Simulation summary

compound & symmetry & method & result \\
\hline
Rb2MgCl2Br2 & I4/mmm & DFT-PBEsol & unit-cell volume 420.4 Å³; number of formula units Z 2 \\
BaLuCuTe3 & Cmcm & DFT-PBEsol & unit-cell volume 702.2 Å³; number of atoms in the cell 24; volume per atom 29.26 Å³ \\
CoTiZr & Imma & DFT-r2SCAN & unit-cell volume 193.6 Å³; number of atoms in the cell 12; volume per atom 16.13 Å³ \\
Sr$_{4}$N$_{2}$Se & Cmcm & PET-OMat-S (machine-learned potential) & unit-cell volume 687.1 Å³; number of atoms in the cell 28 \\
Sn3Ge3S2Se2Te2 & Cm & optB88-vdW & unit-cell volume (Z = 2) 680.2 Å³ \\
BaCaO2 & P4/mmm & rigid-ion Morse (force field) & unit-cell volume 69.88 Å³; number of formula units Z 1; volume per atom 17.47 Å³ \\
Y$_{3}$GeTe$_{2}$ & C2/m & mBEEF & unit-cell volume (12 atoms) 339.8 Å³; volume per atom 28.32 Å³ \\
GeBi$_{2}$Sb$_{2}$Te$_{7}$ & P3m1 & rev-vdW-DF2 & unit-cell volume 389.8 Å³; number of atoms in the cell 12 \\
V4Cr3Pt & P4/mmm & DFT-r2SCAN & unit-cell volume (8 atoms) 105.8 Å³ \\
paraelectric NbLiO$_{3}$ & - & PET-OMAD-S (machine-learned potential) & unit-cell volume (hexagonal axes, Z = 6) 317.5 Å³ \\
TlNa$_{2}$Cl$_{3}$ & Pmc2$_{1}$ & r2SCAN+rVV10 & unit-cell volume 299.5 Å³; number of formula units Z 2 \\
VTi$_{3}$CN$_{3}$ & R3m & DFT-PBEsol & unit-cell volume (hexagonal axes) 220.4 Å³; number of formula units Z 3 \\